Computed values

With r2SCAN, we obtain for ZrInSn2 in P4/mmm a wavelength (dip in reflectance) of 420 nm and a reflectance (dip in reflectance) of 53 %.
Calculations on CaAuAl6 in P4/mmm with r2SCAN yield a wavelength (dip in reflectance) of 650 nm and a reflectance (dip in reflectance) of 52 %.
Calculations on Y6SiSe2S3 in C2/m with r2SCAN yield a wavelength (dip in reflectance) of 620 nm and a reflectance (dip in reflectance) of 16 %.
Calculations on TlAg6O11N in Fmm2 with r2SCAN yield a wavelength (dip in reflectance) of 460 nm and a reflectance (dip in reflectance) of 27 %.
Calculations on Sc5BSe4 in I4/m with r2SCAN yield a wavelength (dip in reflectance) of 410 nm and a reflectance (dip in reflectance) of 25 %.